| formula | space group | functional | result |
|---|---|---|---|
| MgAlF6 | Fm-3m | r2SCAN | electrons per atom (filled shells, Al 3p) 0.4; band centre from the Fermi level (filled shells, Al 3p) -2.96 eV; electrons per atom (filled shells, F 2p) 5.6; band centre from the Fermi level (filled shells, F 2p) -1.76 eV |
| C36H20F8N4O8 | P-1 | r2SCAN+rVV10 | electrons per atom (filled shells, N 2p) 3.5; band centre from the valence band top (filled shells, N 2p) -5.67 eV; electrons per atom (filled shells, F 2p) 5.2; band centre from the valence band top (filled shells, F 2p) -6.00 eV |
| Tl3BSeS2 | P2_1/m | r2SCAN+rVV10 | electrons per atom (filled shells, Tl 6s) 1.8; band centre from the valence band top (filled shells, Tl 6s) -4.58 eV; electrons per atom (filled shells, Tl 6p) 1.0; electrons per atom (filled shells, B 2p) 2.3; electrons per atom (filled shells, Se 4p) 4.4; band centre from the valence band top (filled shells, Se 4p) -2.30 eV |
| purple plague (AuAl2) | Fm-3m | r2SCAN | electrons per atom (filled shells, Au 5d) 9.5; band centre from the Fermi level (filled shells, Au 5d) -6.29 eV; electrons per atom (filled shells, Al 3p) 2.2; band centre from the Fermi level (filled shells, Al 3p) -3.80 eV |
| VOs intermetallic | Pm-3m | r2SCAN | electrons per atom (filled shells, V 3d) 3.8; band centre from the Fermi level (filled shells, V 3d) -3.02 eV; electrons per atom (filled shells, Os 5d) 7.0; band centre from the Fermi level (filled shells, Os 5d) -3.92 eV |
| Nb2FeSi2 (niobium iron silicide) | C2/m | r2SCAN | electrons per atom (filled shells, Nb 4d) 4.4; band centre from the Fermi level (filled shells, Nb 4d) -2.64 eV; electrons per atom (filled shells, Fe 3d) 7.0; band centre from the Fermi level (filled shells, Fe 3d) -2.13 eV; electrons per atom (filled shells, Si 3p) 2.9; band centre from the Fermi level (filled shells, Si 3p) -4.05 eV |
| PaOCl | C2/m | r2SCAN+rVV10 | electrons per atom (filled shells, Cl 3p) 5.3; band centre from the valence band top (filled shells, Cl 3p) -5.53 eV |
| Ca3Pd4Al2 | C2/m | r2SCAN | electrons per atom (filled shells, Pd 4d) 9.5; band centre from the Fermi level (filled shells, Pd 4d) -3.29 eV; electrons per atom (filled shells, Al 3p) 2.4; band centre from the Fermi level (filled shells, Al 3p) -2.66 eV |
| NbPd12Cu6 | R-3 | r2SCAN | electrons per atom (filled shells, Nb 4d) 3.8; band centre from the Fermi level (filled shells, Nb 4d) -3.42 eV; electrons per atom (filled shells, Pd 4d) 9.4; band centre from the Fermi level (filled shells, Pd 4d) -2.84 eV; electrons per atom (filled shells, Cu 3d) 9.8; band centre from the Fermi level (filled shells, Cu 3d) -2.24 eV |
| IrCuGa3 intermetallic | C2/m | r2SCAN | electrons per atom (filled shells, Ir 5d) 8.1; band centre from the Fermi level (filled shells, Ir 5d) -3.12 eV; electrons per atom (filled shells, Cu 3d) 9.7; band centre from the Fermi level (filled shells, Cu 3d) -3.78 eV; electrons per atom (filled shells, Ga 4s) 1.1; band centre from the Fermi level (filled shells, Ga 4s) -7.13 eV |
| Ta2RhPt | I4/mmm | r2SCAN | electrons per atom (filled shells, Ta 5d) 4.0; band centre from the Fermi level (filled shells, Ta 5d) -2.67 eV; electrons per atom (filled shells, Rh 4d) 8.2; band centre from the Fermi level (filled shells, Rh 4d) -3.11 eV; electrons per atom (filled shells, Pt 5d) 8.8; band centre from the Fermi level (filled shells, Pt 5d) -4.36 eV |
| K3OBr | P4/mbm | r2SCAN+rVV10 | electrons per atom (filled shells, K 3p) 6.0; band centre from the valence band top (filled shells, K 3p) -14.01 eV; electrons per atom (filled shells, O 2p) 5.4; band centre from the valence band top (filled shells, O 2p) -0.50 eV; electrons per atom (filled shells, Br 4p) 5.7; band centre from the valence band top (filled shells, Br 4p) -4.15 eV |
| YNb2Mn9 intermetallic | C2/m | r2SCAN | electrons per atom (filled shells, Y 4d) 2.5; band centre from the Fermi level (filled shells, Y 4d) -2.02 eV; electrons per atom (filled shells, Nb 4d) 4.4; band centre from the Fermi level (filled shells, Nb 4d) -1.86 eV; electrons per atom (filled shells, Mn 3d) 5.6; band centre from the Fermi level (filled shells, Mn 3d) -3.01 eV |
| PtAu5Zn6 intermetallic | Immm | r2SCAN | electrons per atom (filled shells, Pt 5d) 9.4; band centre from the Fermi level (filled shells, Pt 5d) -3.38 eV; electrons per atom (filled shells, Au 5d) 9.8; band centre from the Fermi level (filled shells, Au 5d) -5.12 eV; electrons per atom (filled shells, Zn 3d) 10; band centre from the Fermi level (filled shells, Zn 3d) -7.83 eV |
| LiTlZnCl4 (lithium thallium zinc chloride) | P2_1/m | r2SCAN+rVV10 | electrons per atom (filled shells, Tl 6s) 2.0; band centre from the valence band top (filled shells, Tl 6s) -2.63 eV; electrons per atom (filled shells, Tl 6p) 0.7; electrons per atom (filled shells, Zn 3d) 10; band centre from the valence band top (filled shells, Zn 3d) -5.07 eV; electrons per atom (filled shells, Cl 3p) 5.6 |
| Y3Cu2Zn intermetallic | P4/mmm | r2SCAN | electrons per atom (filled shells, Y 4d) 2.3; band centre from the Fermi level (filled shells, Y 4d) -1.93 eV; electrons per atom (filled shells, Cu 3d) 9.7; band centre from the Fermi level (filled shells, Cu 3d) -3.16 eV; electrons per atom (filled shells, Zn 3d) 9.9; band centre from the Fermi level (filled shells, Zn 3d) -7.30 eV |
| Tl2ScGaCl6 (thallium scandium gallium chloride) | R-3 | r2SCAN+rVV10 | electrons per atom (filled shells, Ga 4p) 0.9; electrons per atom (filled shells, Cl 3p) 5.4; band centre from the valence band top (filled shells, Cl 3p) -2.49 eV |
| Sc4Ni2RuIn intermetallic | R-3m | r2SCAN | electrons per atom (filled shells, In 5s) 1.3; band centre from the Fermi level (filled shells, In 5s) -6.13 eV; electrons per atom (filled shells, In 5p) 2.8; band centre from the Fermi level (filled shells, In 5p) -2.29 eV |
| Nb12Ga3Sn intermetallic | Pmmm | r2SCAN | electrons per atom (filled shells, Sn 5s) 1.2; band centre from the Fermi level (filled shells, Sn 5s) -8.46 eV; electrons per atom (filled shells, Sn 5p) 2.8; band centre from the Fermi level (filled shells, Sn 5p) -3.29 eV |
| Zr3Sn | Pmmn | r2SCAN | electrons per atom (filled shells, Zr 4d) 3.1; band centre from the Fermi level (filled shells, Zr 4d) -1.56 eV; electrons per atom (filled shells, Sn 5s) 1.3; band centre from the Fermi level (filled shells, Sn 5s) -8.14 eV; electrons per atom (filled shells, Sn 5p) 3.0; band centre from the Fermi level (filled shells, Sn 5p) -3.02 eV |
| La2Ni5Cu5 | Pmmm | r2SCAN | electrons per atom (filled shells, Cu 3d) 9.7; band centre from the Fermi level (filled shells, Cu 3d) -3.31 eV |
| Hf5ZnSb3 (hafnium zinc antimonide) | P6_3/mcm | r2SCAN | electrons per atom (filled shells, Hf 5d) 3.4; band centre from the Fermi level (filled shells, Hf 5d) -2.38 eV; electrons per atom (filled shells, Zn 3d) 9.9; band centre from the Fermi level (filled shells, Zn 3d) -7.60 eV; electrons per atom (filled shells, Sb 5s) 1.4; band centre from the Fermi level (filled shells, Sb 5s) -10.74 eV |
| CaV4S8 (calcium vanadium sulfide) | Cm | r2SCAN | electrons per atom (filled shells, V 3d) 3.7; band centre from the valence band top (filled shells, V 3d) -2.46 eV; electrons per atom (filled shells, S 3p) 4.7; band centre from the valence band top (filled shells, S 3p) -3.31 eV |
| K2CoSi4O10 | P-1 | r2SCAN+U | electrons per atom (filled shells, O 2p) 5.2; band centre from the valence band top (filled shells, O 2p) -4.13 eV |
| ScTaV2O6 (scandium tantalum vanadium oxide) | R3 | r2SCAN+U | electrons per atom (filled shells, O 2p) 5.0; band centre from the valence band top (filled shells, O 2p) -5.22 eV |
| Yb2ZnOsO6 (ytterbium zinc osmium oxide) | C2/m | r2SCAN | electrons per atom (filled shells, Yb 5d) 1.0; band centre from the Fermi level (filled shells, Yb 5d) -5.45 eV; electrons per atom (filled shells, Yb 4f) 13.5; band centre from the Fermi level (filled shells, Yb 4f) -1.18 eV; electrons per atom (filled shells, Zn 3d) 9.9; band centre from the Fermi level (filled shells, Zn 3d) -6.47 eV |
| Ca2Au3Bi intermetallic | Pmm2 | r2SCAN | electrons per atom (filled shells, Au 5d) 9.8; band centre from the Fermi level (filled shells, Au 5d) -4.42 eV; electrons per atom (filled shells, Bi 6s) 1.9; band centre from the Fermi level (filled shells, Bi 6s) -11.11 eV; electrons per atom (filled shells, Bi 6p) 4.0; band centre from the Fermi level (filled shells, Bi 6p) -2.73 eV |
| Sr3P2S8 | R-3c | r2SCAN+rVV10 | electrons per atom (filled shells, P 3p) 2.8; electrons per atom (filled shells, S 3p) 4.9; band centre from the valence band top (filled shells, S 3p) -1.90 eV |
| WPt12In3 intermetallic | P4/mmm | r2SCAN | electrons per atom (filled shells, In 5p) 2.1; band centre from the Fermi level (filled shells, In 5p) -4.79 eV |
| Ba2Sr2In3 | R-3m | r2SCAN | electrons per atom (filled shells, Ba 5p) 6.0; band centre from the Fermi level (filled shells, Ba 5p) -14.41 eV; electrons per atom (filled shells, In 5s) 1.7; band centre from the Fermi level (filled shells, In 5s) -5.06 eV; electrons per atom (filled shells, In 5p) 2.8; band centre from the Fermi level (filled shells, In 5p) -1.08 eV |
| NaLiPdF5 | C2/c | r2SCAN | electrons per atom (filled shells, Pd 4d) 7.9; band centre from the valence band top (filled shells, Pd 4d) -3.23 eV; electrons per atom (filled shells, F 2p) 5.7; band centre from the valence band top (filled shells, F 2p) -4.18 eV |
| Y4CoRu intermetallic | C2/c | r2SCAN | electrons per atom (filled shells, Y 4d) 2.0; band centre from the Fermi level (filled shells, Y 4d) -1.69 eV; electrons per atom (filled shells, Co 3d) 7.9; band centre from the Fermi level (filled shells, Co 3d) -1.66 eV; electrons per atom (filled shells, Ru 4d) 7.6; band centre from the Fermi level (filled shells, Ru 4d) -1.91 eV |